Simulation summary

According to vdW-DF, tetragonal GaInCu2Se4 (space group I-4) has a conventional cell volume of 421.1 Å³ and a number of formula units Z of 2.

At the r²SCAN level, tetragonal VNb2TaZr2N2 (space group I4mm) shows a unit cell volume (32 atoms) of 474.9 Å³.

At the r²SCAN level, TaCoIrNi (space group Pmmm) shows a cell volume of 52.13 Å³ and a number of formula units Z of 1.

According to GGA-PBEsol, rhombohedral AlGaSc2O6 (space group R3) has a cell volume (hexagonal axes) of 310.7 Å³ and a number of formula units Z of 3.

At the r²SCAN level, trigonal ordered Sn0.75Si0.25O2 (space group P3_221) shows a unit cell volume (36 atoms) of 560.2 Å³ and a volume per atom of 15.56 Å³.

According to PET-MAD-S 1.6 (machine-learned potential), cubic TiMg4N4 (space group P-43m) has a cell volume V of 111.1 Å³ and a number of formula units Z of 1.

At the r²SCAN level, orthorhombic AuCu2Mg (space group Pmmn) shows a cell volume V (8 atoms) of 115.2 Å³.

At the MACE-MPA-0 (machine-learned potential) level, BaMgO2 (space group P4/nmm) shows a volume of the unit cell of 126.3 Å³, a number of formula units Z of 2 and a volume per atom of 15.79 Å³.

According to LAK, tetragonal Sn2ZrHfAs2 (space group P4mm) has a unit cell volume of 134.8 Å³ and a number of formula units Z of 1.

At the GGA-PBEsol level, tetragonal TlAlK2Te4 (space group I-42m) shows a unit-cell volume (Z = 2) of 521.1 Å³ and a volume per atom of 32.57 Å³.

According to LDA, trigonal Ta2O3Se (space group P3m1) has a volume of the conventional unit cell (6 atoms) of 82.89 Å³.

According to r²SCAN, monoclinic ReHfSr2O6 (space group P2_1/c) has a conventional cell volume of 262.6 Å³ and a number of formula units Z of 2.

At the WC level, tetragonal zinc selenide (ZnSe) (space group P4_2/mnm) shows a unit cell volume of 194.4 Å³ and a number of atoms in the cell of 8.

According to SevenNet-0 (machine-learned potential), LuScCu2O2Se2 (space group P4mm) has a unit cell volume of 122.8 Å³ and a number of atoms in the cell of 8.

At the r²SCAN level, tetragonal Ir2RbB2 (space group I4/mmm) shows a cell volume (10 atoms) of 193.4 Å³.

At the LDA+U level, tetragonal copper gallium diselenide (CuGaSe2) (space group I-42m) shows a unit-cell volume of 350.3 Å³, a number of formula units Z of 4 and a volume per atom of 21.89 Å³.